crystal, space group, case, functional, remark, result
monoclinic Cl1 Cs1 O2 Rb1, No. 8, -, r²SCAN+rVV10, -, spontaneous magnetization 0.082 T
orthorhombic As2 Ga1 K2 Li1, No. 64, -, r²SCAN, -, per-atom electron population of the occupied K(3p) states 6.0; DOS-weighted average of E − E_VBM over occupied K 3p states -14.66 eV; per-atom electron population of the occupied Ga(4s) states 1.1; DOS-weighted average of E − E_VBM over occupied Ga 4s states -6.48 eV; per-atom electron population of the occupied Ga(4p) states 2.0; per-atom electron population of the occupied As(4s) states 1.6
orthorhombic Ba1 Ca3 Ge2, No. 26, at 300 K, r²SCAN, -, 50% thermal conductivity accumulation frequency 35 cm-1; 90% thermal conductivity accumulation frequency 123 cm-1
"a-Si–Sb–Te (15 at.% Si, 9 at.% Sb and 76 at.% Te)", -, -, r²SCAN+rVV10, a learned potential made the glass, gravimetric density 5.123 g/cm³; E-modulus 17.397 GPa; mean number of nearest neighbours 2.497; average bond length 2.701 Å; formation energy 0.045 eV/atom
cubic Cs1 O6 Te2, No. 227, -, r²SCAN, -, "ε″ (interband, 0.5 eV) 13; ε″ (interband, 0.75 eV) 12; ε″ (interband, 1 eV) 16; ε″ (interband, 1.25 eV) 9.8; ε″ (interband, 1.5 eV) 3.6; ε″ (interband, 2 eV) 0.77"
L12 NbRu₃, -, -, r²SCAN, -, average Bader charge of Nb 1.35 e; average Bader charge of Ru -0.45 e
Y4Rh3Ga, Pmm2, -, r²SCAN, -, mean Bader basin volume V_Bader of Y 16.3 Å3; mean Bader basin volume V_Bader of Rh 28.0 Å3; mean Bader basin volume V_Bader of Ga 25.0 Å3
cubic La3 Te4, No. 220, "point defect Heᵢ⁰, 28-atom cell, Te-rich", r²SCAN, -, defect formation energy 1.22 eV
amorphous Hf₂Si₂N₂O₅, -, "point defect O_{N}, mean over sites", HSE, this method missed its lab check in oxides; a learned potential made the glass; only 3 of 6 sites gave a value, ε_vert(0→+1) − E_VBM 2.50 eV; vertical CTL (0 → +1) depth from the CBM 1.90 eV
monoclinic Al4 Cd1 O7, No. 15, -, DD-RSH-CAM with spin-orbit coupling, -, calculated energy band gap 7.21 eV
hexagonal As2 Ba3 P1, No. 189, -, vdW-DF3-opt1, -, hole eff. mass (directional harmonic avg.) 0.678 m₀
monoclinic Ba1 K1 O7 Si2 Y1, No. 14, point defect V_{Ba}, HSE, further charges may be stable, ε(+/0) − Ev 0.23 eV; donor ionization energy (+/0) 6.25 eV; ε(0/2-) − Ev 0.98 eV; Ec − ε(0/2-) 5.50 eV
MoFe2GaN, P4/mmm, -, r²SCAN, -, electric field gradient (EFG) Vzz at gallium nuclei 6.21 ×10²¹ V/m²; Ga quadrupolar asymmetry parameter ηQ 0.00; magnitude of e²qQ/h at the Ga site 25.7 MHz; Ga NQR frequency ν_NQR (highest line) 12.8 MHz; electric field gradient (EFG) Vzz at nitrogen nuclei -2.17 ×10²¹ V/m²; N quadrupolar asymmetry parameter ηQ 0.00
orthorhombic B1 Sb2 Ti2 Zr4, No. 38, -1% biaxial strain in the (100) plane, SevenNet-l3i5 (machine-learned potential), -, mean atomic volume 19.2 Å³ per atom
Ti3Ta5C4, Pmc21, -, r²SCAN, -, mean atomic volume 13.5 Å³ per atom
monoclinic Ge4 Si1 Sn3, No. 8, -3% uniaxial strain along [001], r²SCAN, -, density of states N(E) averaged over approximately EF ± 0.2 eV 0.070 states/eV per atom; strain-induced change in total energy 6.578 meV/atom; uniaxial normal stress (compression negative) -2.517 GPa
orthorhombic strontium zincate, No. 33, -, r²SCAN, -, maximum e33 over all directions 1.38 C/m²; longitudinal piezoelectric d constant maximised over direction 49.5 pC/N; maximum shear piezoelectric response d_shear 75.7 pC/N; absolute hydrostatic piezoelectric constant dh 1.2 pC/N; longitudinal piezoelectric g constant maximised over direction 245 mV m/N; max. thickness-mode k² 16.0 %
Fd-3m YNi2(111) on C2/m Ga4GeO8(20-1), -, -, r²SCAN+rVV10, this method failed a lab check: work of separation, work of separation (WoS) 2.35 J m⁻²
La2ScAlS6, P21/c, -, r²SCAN, -, "hole effective mass at 11° from the c axis 0.41 m₀; m*h,b 1.1 m₀; hole effective mass mh* at 11° from the (100) normal 1.7 m₀"
tetragonal Cu1 Lu2 O4, No. 139, -, r²SCAN, -, in-plane (ab) electron effective mass 0.60 m₀
orthorhombic B4 Ni1 Rh4 Y2, No. 69, -, r²SCAN, -, "unscreened Drude plasma energy 3.26 eV; minimum principal-axis bare plasma energy ħω_p,min 2.73 eV; lowest plasmon energy 13.76 eV; −ε′/ε″ (633 nm) 0.01; absorptance averaged over the solar spectrum in the opaque limit 47 %; daylight transmittance of a 10 nm film 27 %"
hexagonal Ge3 La1 Ti1, No. 194, valence-band holes, r²SCAN + spin-orbit coupling, "The undoped crystal's own electrons and holes change the coefficient by 10 μV/K or more up to 10²¹ per cm³ at 300 K, up to 10²¹ at 600 K and up to 10²¹ at 900 K, and the second set's often at heavier doping and lower temperature too. Those values, of which some even have their sign reversed, hang on the overlap, and on giving electrons and holes the same relaxation time. HSE06 gives these bands no gap", Seebeck coefficient at 300 K and a carrier concentration of 1e+18 cm⁻³ -6 μV/K; Seebeck coefficient at 300 K and a carrier concentration of 1e+19 cm⁻³ -6 μV/K; Seebeck coefficient at 300 K and a carrier concentration of 1e+20 cm⁻³ -5 μV/K; Seebeck coefficient at 300 K and a carrier concentration of 1e+21 cm⁻³ 0 μV/K
trigonal Hf1 N1 Zr1, No. 156, -, HSE, -, calculated energy band gap 0.00 eV
monoclinic C₆H₁₆I₄N₂Pb, No. 14, -, r²SCAN+rVV10, -, distance to the convex hull 134 meV/atom; energy of cohesion 3.76 eV/atom; volumetric mass density 3.23 g/cm³; formation energy with SOC -0.226 eV/atom